Compound & Space group & Case & Theory & Remark & Result \\
\hline
Co$_{2}$NiRh$_{3}$ & Cmmm & - & r2SCAN meta-GGA & - & electronic DOS at the Fermi energy 0.94 per eV per atom \\
Sr$_{2}$LaPtO$_{6}$ & Fm$\bar{3}$m & - & r2SCAN meta-GGA & - & electronic density of states N(E$_{F}$) with SO coupling 0.47 per eV per atom \\
Zn$_{3}$S$_{2}$Se & P2$_{1}$ & - & HSE06 hybrid DFT & - & calculated largest energy gap near the Fermi level 2.865 eV; calculated E$_{LUMO}$ − E$_{HOMO}$ 2.865 eV \\
Li$_{2}$HPO$_{3}$·H$_{2}$O & P2$_{1}$/c & H monovacancy (VH), Wyckoff 4e, x = 0.08, y = 0.74, z = 0.25 & r²SCAN+rVV10 with HSE06 band edges & - & unpaired electron count at charge +1 0.00; unpaired electron count at charge 0 1; unpaired electron count at charge -1 0.00 \\
V$_{4}$O$_{5}$F$_{7}$ & P1 & - & r²SCAN+U & - & spacing between the uppermost valence band and the next one of like spin 0.02 eV \\
MgMn$_{4}$O$_{8}$ & P$\bar{1}$ & - & r²SCAN+U & - & spacing between the uppermost valence band and the next one of like spin 1.29 eV \\
Au$_{3}$F$_{8}$ & P2$_{1}$/c & - & r²SCAN+rVV10 & the magnetic order is undecided & magnetization M 0.1 μB/atom \\
CePtIn$_{4}$ & Cmcm & - & r2SCAN meta-GGA & - & electronic density of states N(E$_{F}$) with SO coupling 0.36 per eV per atom \\
Ba$_{2}$ScAs$_{2}$ & Ibam & - & r2SCAN meta-GGA & - & energy width of the hyperbolic regime 0.05 eV; C* value in CIELAB colour space 8; L* value 58; red–green coordinate a* 0.00; b* component in CIE L*a*b* color space -8; minimum plasma energy over polarizations 0.78 eV \\
Ba$_{2}$ScAgO$_{4}$ & P4/mmm & - & DFT (PBEsol) & - & elastic stiffness coefficient c$_{13}$ 45.09 GPa; elastic stiffness coefficient c$_{33}$ 202.4 GPa; elastic stiffness coefficient c$_{44}$ 14.15 GPa; Poisson's ratio (Hill) 0.331 \\
(10$\bar{1}$4)-oriented LiZr$_{2}$(AsO$_{4}$)$_{3}$ surface & R$\bar{3}$c & top layer O, then ZrO & r2SCAN meta-GGA & - & γ$_{surf}$ 0.8 J m⁻² \\
AuScS2 & R-3m & - & phonons at Γ and the response to a field (r²SCAN) & - & static permittivity entered in the AMSET transport calculation 12.1; effective polar phonon energy 41 meV \\
monoclinic HfO2 & P21/c & N on O's site next to interstitial H & HSE06 hybrid DFT & the host may rearrange around N_O–H_i(+6); N_O–H_i(+6) may not be converged; the host may rearrange around N_O(+6); N_O(+6) may not be converged & E$_{bind}$ (Fermi level at the host's own trapped hole's level, positive if bound) -0.96 eV \\
Nb5Se4 & I4/m & +1.5% uniaxial strain along [100] & DFT (PBEsol) & - & atomic volume 18 A^3/atom \\
(331)-oriented YIrH$_{6}$ surface & F$\bar{4}$3m & - & r2SCAN meta-GGA & may be polar & γ$_{surf}$ 0.9 J m⁻² \\
C$_{11}$H$_{10}$Cu$_{2}$I$_{2}$N$_{2}$S & P$\bar{1}$ & H monovacancy (VH), lattice site 2i, frac. coords [0.02, 0.3, 0.03] & r²SCAN+rVV10 with HSE06 band edges & further charges may be stable & unpaired electron count at charge 0 1; unpaired electron count at charge -1 0.00 \\
amorphous Co67Fe21Hf12 & - & - & r2SCAN meta-GGA & a learned potential made the glass; some cells are partly ordered & phonon heat capacity C$_{v}$(100 K) in the harmonic approximation 0.201 J/(g K); phonon heat capacity C$_{v}$(150 K) in the harmonic approximation 0.263 J/(g K); phonon heat capacity C$_{v}$(200 K) in the harmonic approximation 0.293 J/(g K); phonon heat capacity C$_{v}$(250 K) in the harmonic approximation 0.309 J/(g K); phonon heat capacity C$_{v}$(300 K) in the harmonic approximation 0.319 J/(g K); phonon heat capacity C$_{v}$(400 K) in the harmonic approximation 0.329 J/(g K) \\
AgCuHgGeS4 & I-4 & at 300 K & r2SCAN meta-GGA & - & frequency at which the normalised accumulated lattice thermal conductivity for 100 nm crystallites reaches 50% 30 cm⁻¹; frequency at which the normalised accumulated lattice thermal conductivity for 100 nm crystallites reaches 90% 111 cm⁻¹ \\
β-NiB$_{4}$O$_{7}$ & - & substitutional Ge impurity at the B site (GeB) (site 2 of 2), 12.5% Ge doping & DFT (PBEsol) & - & total magnetic moment per cell 3 Bohr magnetons; largest local magnetic moment (spin contribution) 1.324 Bohr magnetons \\
β-NaN$_{3}$ (11$\bar{2}$0)/cubic ZrOS (110) interface & - & - & r²SCAN+rVV10 & - & work of separation 0.855 J m⁻²; d$_{min}$ (film–substrate) 2.24 Å; dipole potential step across the interface -1.19 eV \\
CaFe2O4-type SrSc$_{2}$O$_{4}$ & - & substitutional Dy impurity at the Sr site (DySr) & HSE06 hybrid DFT & further charges may be stable; 4f levels left out & E(+/0) - E$_{VBM}$ 5.12 eV; donor ionization energy (+/0) 0.04 eV \\
MnRhIr$_{2}$ & I$\bar{4}$m2 & - & r2SCAN meta-GGA & - & mean net atomic charge of Mn from Bader analysis 0.97 e; mean net atomic charge of Rh from Bader analysis -0.16 e; mean net atomic charge of Ir from Bader analysis -0.41 e \\
PbCdSiS$_{4}$ & Fdd2 & temperature: 300 & r²SCAN+rVV10 & - & maximum directional lattice thermal conductivity at 300 K from the Boltzmann transport equation with r2SCAN 0.51 W/m-K; directionally averaged lattice thermal conductivity κ$_{l}$ at 300 K for a monoisotopic composition (Peierls–Boltzmann equation, r2SCAN) 0.46 W/m-K; four-phonon contribution to the total scattering rate of heat-carrying phonons at 300 K (BTE, r2SCAN) 23.8 %; mean free path above which phonons carry half of the heat at 300 K (Boltzmann transport, r²SCAN) 40.3 nm; lattice thermal conductivity κ$_{a}$ at 300 K from r2SCAN BTE calculations 0.44 W/m-K; lattice thermal conductivity along the b axis at 300 K (BTE, r2SCAN) 0.44 W/m-K \\
(101)-oriented SrMgSi surface & Pnma & top layer SrSi, then Sr, from the bulk band edges & r2SCAN meta-GGA & - & E$_{vac}$ − E$_{VBM}$ 2.5 eV \\
LaYTiO$_{5}$ & P2$_{1}$/c & - & r2SCAN meta-GGA & - & density 6.08 g/cm^3; energy above the lowest-energy combination of other phases 30 meV per atom; atomization energy per atom 7.05 eV atom⁻¹ \\
La$_{2}$Fe$_{2}$Ga$_{2}$C & C2/m & - & r2SCAN meta-GGA & - & magnetization M 0.0 μB/atom \\
LiMgVO4 & Cmcm & holes & HSE06 with spin–orbit coupling & - & peak thermoelectric power factor per relaxation time at 300 K 13 ×10¹⁰ W/(m K² s); peak thermoelectric power factor per relaxation time at 600 K 34 ×10¹⁰ W/(m K² s); peak thermoelectric power factor per relaxation time at 900 K 49 ×10¹⁰ W/(m K² s) \\
AgZnNi2F8 & C2/m & - & r²SCAN+U & - & B/G ratio 3.57; longitudinal wave velocity 5.43 km/s; sound velocity v$_{T}$ (shear mode) 2.45 km/s; average sound speed v$_{avg}$ 2.76 km/s; Debye temperature 358 K; minimum lattice contribution to the thermal conductivity 1.1 W/m-K \\
ordered LaSn$_{2.5}$Ge$_{0.5}$ & I4mm & - & r2SCAN meta-GGA & - & V$_{zz}$ at the La nucleus -2.06 ×10²¹ V/m²; La quadrupolar asymmetry parameter η$_{Q}$ 0.06; absolute value of the nuclear quadrupole coupling constant of lanthanum 10.2 MHz; highest-frequency La NQR line 2.19 MHz; V$_{zz}$ at the Ge nucleus 6.28 ×10²¹ V/m²; Ge quadrupolar asymmetry parameter η$_{Q}$ 0.00 \\
Na$_{2}$ZnSnO$_{4}$ & P2/m & - & r2SCAN meta-GGA & - & magnetization M 0.0 μB/atom \\
Cu$_{3}$Ag & C2/m & - & r2SCAN meta-GGA & - & average interband ε₂ between 800 and 2500 nm 9.8 \\
Sr$_{3}$Ta$_{2}$MoO$_{9}$ & P$\bar{3}$m1 & - & HSE06 hybrid DFT & - & calculated band-gap energy 0.0 eV \\